Calculated properties

We ran r2SCAN on Y$_3$Ni$_3$Ge (C2/m) and found that its hyperbolic bandwidth is 0.00 eV and its average interband dielectric loss factor ε″ over the 800–2500 nm band is 39.
We ran PET-OMat-S (machine-learned potential) on ordered ScSe$_{0.5}$Te$_{0.5}$ (R3m) and found that its mean atomic volume is 23.4 Å3/atom.
When LaMgPd (P$\bar{6}$2m) is calculated with r2SCAN, the average linear thermal expansion coefficient at 300 K is 15.0 ppm/°C, the linear thermal expansivity α averaged over the range 300–1000 K is 15.5 ppm/°C, the α$_L$ (full QHA, 300 K) is 16.2 ppm/°C, the electronic contribution to the thermal expansion coefficient is 0.2 ppm/°C, the Grüneisen parameter γ at 300 K is 1.63 and the thermal pressure coefficient at 300 K is 2.8 MPa/K.
We ran AM05 on YRu$_2$BP (Cmcm) and found that its average DOS within approximately ±0.2 eV of the Fermi level is 0.479 states/eV per atom.
We ran r2SCAN on CaScAu$_2$ (P4/mmm) and found that its mean atomic volume is 21.0 Å3/atom.
When the H$_{i}$ defect in ZnSeO$_3$ (Pnma) (growth conditions most conducive to defect formation) is calculated with r2SCAN with HSE06 band edges, the E$_{form}$ at the VBM (q = +1) is -0.81 eV, the E$_{form}$ at the VBM (q = 0) is 2.25 eV and the E$_{form}$ at the VBM (q = -1) is 5.30 eV.
When NbNi$_2$Si$_2$ (I4/mmm) is calculated with PET-OMat-S (machine-learned potential), the wavenumber of the lowest-lying optical phonon at the Brillouin zone centre (negative if imaginary) is 163.1 cm⁻¹.
We ran r2SCAN+rVV10 with HSE06 band edges on the C$_{Sb}$ defect in AgIn$_2$SbTe$_2$ (Cmc2$_1$) (growth conditions most conducive to defect formation) and found that its formation energy for E$_F$ in the middle of the band gap is 3.33 eV.
When BaCoP$_2$O$_7$ (P$\bar{1}$) is calculated with HSE06, the ε$_{inf}$ is 2.82, the refractive index (RI) is 1.68, the optical birefringence is 0.046, the sub-gap reflectivity R is 0.064 and the α$_{el}$ is 13.0 Å³ per formula unit.
When the (100) CsB$_9$H$_{14}$ surface (P$\bar{1}$) (terminated by H (out of CsH), with half a plane of H, half a plane of H, Cs (out of CsH) and B beneath, from the bulk band edges) is calculated with r2SCAN, the E$_{vac}$ − E$_{CBM}$ is 1.75 eV.
We ran r2SCAN on ScInS2 (R3m) and found that its polar well depth ΔE per atom (upper bound) is -7.6 meV/atom and its excess energy of the non-polar reference phase over the polar crystal is -7.6 meV/atom.
When InTeS (P2$_1$/c) is calculated with HSE12, the calculated bandgap is 0.00 eV.
When ZnInGaO$_4$ (R3m) is calculated with HSE06, the calculated bandgap is 3.01 eV. In experiments on ZnInGaO4 (R-3m), the band gap is 3.5 eV (single crystal).
When LuB$_2$C (Pbam) is calculated with r2SCAN, the mean atomic volume is 10.1 Å3/atom.
When ScZrAuIn (P4mm) is calculated with r2SCAN, the Sc 3d partial density of states at the Fermi level per eV per Sc atom is 1.01, the Zr 4d partial density of states at the Fermi level per eV per Zr atom is 1.30, the Au 5d partial density of states at the Fermi level per eV per Au atom is 0.10, the In 5s partial density of states at the Fermi level per eV per In atom is 0.029 and the In 5p partial density of states at the Fermi level per eV per In atom is 0.23.
We ran r2SCAN on Mn$_2$PtAl (P4/mmm) and found that its formation energy is -0.64 eV per atom.
We ran r2SCAN+rVV10 on NiGeO$_3$ (R32) (ordered, space group R32, 75% unlike pairs) and found that its maximum site-projected spin moment is 1.667 Bohr magnetons.
When MnCr$_2$SiSe$_6$ (R3) (-2% equibiaxial strain in (0001)) is calculated with HSE06, the magnetization M is 1.10 μB/atom.
When Y6Ag4AlGa (C2/m) (+1.6% biaxial strain in the (010) plane) is calculated with PBEsol, the calculated bandgap is 0.00 eV.
When V$_6$PtGa (Pm$\bar{3}$) is calculated with r2SCAN, the N(E$_F$) is 0.91 per eV per atom.
We ran r2SCAN+rVV10 on Na2TbTmSe4 (P2/m) (remark: 4f levels left out) and found that its energy above the convex hull is 1 meV/atom and its density is 5.77 g/cm^3.
When Mg$_2$Zr$_3$Au$_3$ (P6$_3$/mcm) is calculated with r2SCAN, the modulus of elasticity in shear is 49.3 GPa, the elastic modulus is 129 GPa, the ν is 0.31, the density is 9.58 g/cm^3, the inverse volume compressibility is 109 GPa and the Ranganathan–Ostoja-Starzewski anisotropy index is 0.15.
When the F$_{O}$ defect in monoclinic AlNbO$_4$ (4i site at (0.37, 0, 0.81), under the growth conditions most favorable for the defect) is calculated with r2SCAN with HSE06 band edges (remark: further charges may be stable), the E$_{form}$ at the VBM (q = +1) is -3.23 eV and the E$_{form}$ at the VBM (q = 0) is 0.39 eV.
When TaFeNi$_2$ (Amm2) is calculated with PBEsol, the mean atomic volume is 11.8 Å3/atom.